r2SCAN run on CsTlBeF4 in P21/m finished: electron effective mass = 0.70 m0
r2SCAN run on intermetallic TaCrNi in Amm2 finished: modulus of the Ta atomic spin moment with SO coupling = 0.24 Bohr magnetons, modulus of the Cr atomic spin moment with SO coupling = 1.68 Bohr magnetons, net spin magnetic moment including spin–orbit interaction = 0.60 μB per formula unit
PBEsol run on scandium rhodium cobalt silicide ScRhCoSi₂ in F222 (remark: doubtful: it relaxed to a cell whose proportions differ from the given one's by over 8%) finished: volume per atom = 14.3 Å³/atom
r2SCAN+rVV10 run on non-crystalline Ga₀.₃₉Sn₀.₃₉Zn₀.₂₂Ox (remark: a learned potential made the glass) finished: electronic contribution to the dielectric constant = 4.04, static dielectric constant = 14.0
r2SCAN+U run on CsMnCl₃·2H₂O in Pcca finished: mean on-site force constant Φ_ii of Cs = 24 N/m, mean on-site force constant Φ_ii of Mn = 107 N/m, mean on-site force constant Φ_ii of O = 560 N/m, mean on-site force constant Φ_ii of H = 264 N/m, mean on-site force constant Φ_ii of Cl = 50 N/m
AM05 run on Ga6As5Sb in Pmm2, neutral Ga interstitial, 24-atom cell, from the pure elements (remark: doubtful: it includes the strain energy of another functional's geometry) finished: formation enthalpy = 2.08 eV
vdW-DF2 run on intermetallic TiIrCoCu in F4̄3m (remark: doubtful) finished: spin polarization near the Fermi level = -39.57 %
r2SCAN run on Y₃Mg₃PtCuZn in P6̄ finished: lightness in the CIE L*a*b* color space = 83, CIE 1976 a* coordinate = -4, b* coordinate in CIELAB colour space = 5, C*_ab = 7
r2SCAN run on intermetallic Ti₃Mo₅ in Fmmm finished: intrinsic resistivity at 300 K = 18.2 uOhm cm
r2SCAN+U shifted to the HSE06 gap run on SrFe2O(BO3)2 in R32 finished: photon energy at which the direct absorption coefficient reaches 1 μm⁻¹ = 4.57 eV, calculated E_onset − E_g = 0.01 eV, photon energy at which the direct absorption coefficient reaches 10 μm⁻¹ = 4.72 eV, direct-transition absorption coefficient α(589 nm) = 0.00 per μm, maximum theoretical PV efficiency for a 0.5-micrometer-thick absorber (direct absorption only) = 0.0 %
r2SCAN with HSE06 band edges run on Si2(CN2)N2 in Aea2, Ga on C's site, in equilibrium with the phases into which the crystal would decompose (remark: further charges may be stable) finished: formation energy at the VBM for charge state 0 = 4.65 eV, formation energy at the VBM for charge state -1 = 6.80 eV
SevenNet-0 (machine-learned potential) run on strontium copper bromide SrCuBr₄ in I4/mcm finished: bulk modulus B = 26 GPa
HSE06 run on sodium copper gallium fluoride NaCuGaF₆ in P3̄1c finished: largest sphere-integrated Cu moment magnitude = 0.83 Bohr magnetons
r2SCAN + spin-orbit coupling run on yttrium zirconium oxide Y₂ZrO₅ in Pnma, conduction-band electrons finished: 600 K Seebeck coefficient when doped to 1e+18 carriers per cubic centimeter = -555 μV/K, 600 K Seebeck coefficient when doped to 1e+19 carriers per cubic centimeter = -358 μV/K, 600 K Seebeck coefficient when doped to 1e+20 carriers per cubic centimeter = -174 μV/K, 600 K Seebeck coefficient when doped to 1e+21 carriers per cubic centimeter = -50 μV/K
r2SCAN run on intermetallic CaLaZn₄ in Imm2 finished: C44 = 15.8 GPa, C55 = 26.5 GPa, C66 = 11.9 GPa
r2SCAN+U run on barium calcium molybdenum oxide Ba₃CaMo₂O₉ in C2 finished: rms displacement u_rms of Mo along [100] at T = 298 K = 0.058 angstrom, rms displacement of Mo along the b axis at 298 K = 0.058 angstrom, √⟨u_c²⟩ of Mo at 298 K = 0.058 angstrom, rms displacement u_rms of O along [100] at T = 298 K = 0.102 angstrom, rms displacement of O along the b axis at 298 K = 0.104 angstrom, √⟨u_c²⟩ of O at 298 K = 0.101 angstrom
r2SCAN run on magnesium indium fluoride MgIn₂F₄ in C2/c finished: 5s orbital population per In atom (occupied states) = 1.6, occupied In 5s band centre relative to the VBM = -3.20 eV, 5p orbital population per In atom (occupied states) = 0.8, occupied In 5p band centre relative to the VBM = -4.27 eV, 2p orbital population per F atom (occupied states) = 5.7, occupied F 2p band centre relative to the VBM = -5.77 eV
r2SCAN run on intermetallic Mg₆Rh₅Ir in Immm finished: Rh 4d partial density of states at the Fermi level per eV per Rh atom = 0.63, Ir 5d partial density of states at the Fermi level per eV per Ir atom = 0.71
r2SCAN+rVV10 run on yttrium sulfide Y₂S in P4/nmm (remark: metallic, and in good metals electrons carry most of the heat) finished: κ_e at 300 K (Wiedemann–Franz, r2SCAN) = 13 W m-1 K-1, K/G = 1.55, compressional wave velocity = 5.37 km s⁻¹, transverse acoustic velocity = 3.17 km s⁻¹, v_m = 3.51 km s⁻¹, characteristic Debye temperature Θ = 354 K, minimum lattice thermal conductivity κ_min = 0.75 W m-1 K-1
r2SCAN run on LaRuIrP2 in I-4m2 finished: EFG tensor eigenvalue V_zz for P = 1.86 ×10²¹ V/m², EFG asymmetry (P) = 0.59
r2SCAN + spin-orbit coupling run on rhombohedral Bi2Te3 in R-3m, holes (remark: The undoped crystal's own electrons and holes change the coefficient by 10 μV/K or more up to 10¹⁹ per cm³ at 300 K, up to 10²⁰ at 600 K and up to 10²⁰ at 900 K, and the second set's often at heavier doping and lower temperature too. Those values hang on the gap, and on giving electrons and holes the same relaxation time. r2SCAN usually makes a gap too narrow. HSE06 gives these bands a gap of 0.09 eV) finished: (PF/τ)_max (600 K, abs(S) ≥ 100 μV/K) = 30 ×10¹⁰ W/(m K² s)
PBEsol run on TaNbAsBi in Pmm2 finished: bulk modulus B = 148 GPa
r2SCAN run on LaSnSbO₆ in P312 finished: √⟨u_c²⟩ of O at 298 K = 0.089 angstrom, u_rms,⊥c(O, 298 K) = 0.084 angstrom
r2SCAN run on Rb2MnBr2Cl2 in I4/mmm, 1 + 1 superlattice (remark: not the ground state) finished: aggregate compressional wave velocity V_P = 3.165 km s⁻¹, speed of sound (shear waves, polycrystal) = 1.675 km s⁻¹, Debye temperature Θ_D from the average sound velocity = 176.9 K